Compound & Symmetry & Case & Functional & Remark & Result & experiment \\
\hline
In$_8$CoY$_2$ & P4/mmm & - & r2SCAN & - & density 7.61 g/cm³; energy above competing phases -1 meV/atom; cohesive energy 3.31 eV/atom; states at Fermi level 0.37 per eV per atom & - \\
strontium ferrate(IV) & C2/m & - & r2SCAN+U & - & mean electron mass 20.00 m_e & - \\
PbNa$_2$TeO$_6$ & Pnn2 & - & r2SCAN & - & electrons per atom (filled shells, Pb 6s) 0.9; band centre from the valence band top (filled shells, Pb 6s) -6.89 eV; electrons per atom (filled shells, Pb 6p) 0.9; band centre from the valence band top (filled shells, Pb 6p) -3.35 eV; electrons per atom (filled shells, Te 5s) 0.7; band centre from the valence band top (filled shells, Te 5s) -9.11 eV & - \\
PuFeF$_6$ & P$\bar{1}$ & - & r2SCAN+U & - & nearest neighbours (Fe–F) 1.99 Å; nearest neighbours (Pu–F) 2.20 Å & - \\
La8As3PTe4 & R-3m & - & r2SCAN+rVV10 & - & resistivity times mean free path along worst axis 34.3 ×10⁻¹⁶ Ω m² & - \\
Zn4BeS5 & I-4m2 & - & r2SCAN & - & mean linear thermal expansion (200 K) 5.7 ppm/K; mean linear thermal expansion (300 K) 7.2 ppm/K; mean linear thermal expansion (400 K) 7.8 ppm/K; mean linear thermal expansion (500 K) 8.2 ppm/K; mean linear thermal expansion (700 K) 8.5 ppm/K; mean linear thermal expansion (1000 K) 8.7 ppm/K & - \\
CuSbS & Pmn2$_1$ & on the lattice of CuSbSe & HSE06 & - & computed band gap 0.00 eV & - \\
CeTlCsBr$_6$ & P$\bar{3}$1c & - & r2SCAN+rVV10 & - & nearest neighbours (Ce–Br) 2.79 Å; nearest neighbours (Tl–Br) 3.26 Å; nearest neighbours (Cs–Br) 3.55 Å & - \\
PtSn4 on Ga2AsSb(001) & - & - & r2SCAN with HSE06 band edges & this method failed its lab check & electron barrier 0.18 eV; hole barrier 0.23 eV & - \\
Rh$_6$InAg$_{24}$GdF$_{48}$ & P$\bar{1}$ & - & r2SCAN & the magnetic order is undecided & net moment 0.09 μB/atom & - \\
Sr2MnCrO6 (strontium manganese chromium oxide) & P4/mmm & - & r2SCAN+U & - & absorption of a small sphere in water (400 to 700 nm) 9.9 μm²/μm³; absorption of a small sphere in water (700 to 1350 nm) 4.8 μm²/μm³ & - \\
Si$_{36.6}$Ca$_{2.8}$O$_{29.7}$N$_{30.9}$ glass & - & - & r2SCAN+rVV10 & a learned potential made the glass & mean Born charge (Ca) 2.44 e; mean Born charge (N) -2.18 e; mean Born charge (O) -1.85 e; mean Born charge (Si) 3.16 e & - \\
MgSnTeO6 & P-31c & at 600 K & r2SCAN & - & frequency below which heat is carried in 100 nm grains (50%) 100 cm-1; frequency below which heat is carried in 100 nm grains (90%) 266 cm-1 & - \\
aluminum sulfide & Cc & - & r2SCAN & - & density 2.277 g/cm³; mean distance to the nearest neighbour 2.223 Å; lattice constant a 11.29 Å; lattice constant b 6.474 Å; lattice constant c 7.036 Å; β of the conventional cell 121.6 ° & Al2S3 (γ, ordered-vacancy wurtzite type, trigonal): density = 2.36 g/cm³ \\
C16H8F3I3N2 & Pc & - & r2SCAN+rVV10 & - & energy above hull 365 meV/atom; cohesive energy 5.05 eV/atom; density 2.59 g/cm³; formation energy with spin-orbit coupling -0.090 eV/atom & - \\
Ga$_3$La$_2$Si & P$\bar{6}$m2 & - & r2SCAN & - & field gradient Vzz (La) 3.95 ×10²¹ V/m²; field gradient's asymmetry (La) 0.00; quadrupole coupling size (La) 19.7 MHz; highest NQR line (La) 4.22 MHz; field gradient Vzz (Si) -2.79 ×10²¹ V/m²; field gradient's asymmetry (Si) 0.00 & - \\
Ca2InGe2 & P4/mbm & - & r2SCAN & - & permittivity at 633 nm (ε1) -0.73; permittivity at 633 nm (ε2) 19 & - \\
Al$_2$Fe$_3$Si$_3$O$_{12}$ & Cc & - & r2SCAN+U and HSE06 & signs depend on the cell's orientation & piezoelectric stress coefficient (e31) 0.03 C/m²; piezoelectric stress coefficient (e32) 0.08 C/m²; piezoelectric stress coefficient (e33) 0.09 C/m²; piezoelectric stress coefficient (e35) 0.07 C/m² & - \\
Ta$_2$Li$_2$O$_3$F$_6$ & P3$_1$21 & - & HSE06 & - & computed least direct gap 5.50 eV; computed band gap with spin-orbit coupling 5.37 eV; computed least direct gap with spin-orbit coupling 5.37 eV & - \\
CsLiMgCl4 & P63 & - & diffusion Monte Carlo on cohesion (with LDA's fixed nodes) & - & cohesive energy by diffusion Monte Carlo 3.54 eV per atom & - \\
MoCsF$_4$ & P2$_1$/c & - & r2SCAN+U & - & energy above hull 0.0 meV/atom; density 4.65 g/cm³ & - \\
LaPtAlO6 & P312 & -1% biaxial strain in the (10-10) plane & BLYP & - & density of states within about 0.2 eV of the Fermi level 0.918 states/eV per atom; energy relative to the unstrained cell 1.520 meV/atom; mean in-plane stress, positive in tension -1.886 GPa & - \\
Al$_2$Nb$_4$C & Fd$\bar{3}$m & - & r2SCAN & - & states at the Fermi level per eV per atom of its element (Nb 4d) 0.43; states at the Fermi level per eV per atom of its element (Al 3p) 0.062; states at the Fermi level per eV per atom of its element (C 2p) 0.072 & - \\
Bi$_2$Se$_3$ monolayer in contact with RhTe$_2$ & - & - & r2SCAN+rVV10 with HSE06 band edges & this method failed a lab check: a barrier's change between two contacts, against spectra & hole barrier 1.351 eV & - \\
RuTi$_2$ZrN$_4$ & R3m & - & PBEsol & - & lowest optical phonon at the zone centre (negative if imaginary) 99.78 cm⁻¹ & - \\
C$_{15}$H$_{13}$FO$_2$ & P$\bar{1}$ & - & r2SCAN+rVV10 shifted to the HSE06 gap & - & onset of direct absorption at 1 per μm 4.31 eV; computed onset above band gap 0.10 eV; onset of direct absorption at 10 per μm 4.71 eV; direct absorption at 589 nm 0.00 per μm; efficiency of an ideal solar cell 0.5 μm thick by direct absorption 0.0 % & - \\
Zn$_3$AgHf$_2$ & Fmmm & - & r2SCAN & - & resistivity times mean free path along worst axis 20.3 ×10⁻¹⁶ Ω m² & - \\
UIr2Si2 & P4/nmm & - & r2SCAN & - & computed band gap with spin-orbit coupling 0.00 eV & band gap = 0 eV (CaBe2Ge2 type, a metal, no gap) \\
Rb2SeCl4I2 & I4/mmm & - & PET-MAD-S 1.6 (machine-learned potential) & - & energy of formation -1.19 eV/atom & - \\
Ta$_2$HfN$_4$H$_2$ & P$\bar{3}$m1 & - & r2SCAN & - & computed band gap 0.41 eV & - \\
PuPa$_3$O$_8$ & Pm$\bar{3}$m & - & r2SCAN+U & - & reflectance (450 nm) 12 %; reflectance (550 nm) 12 %; reflectance (633 nm) 12 %; reflectance (650 nm) 11 % & - \\
C$_{36}$H$_{30}$I$_2$P$_2$Pd & P$\bar{1}$ & - & r2SCAN+rVV10 & - & volume 11.2 Å³/atom & - \\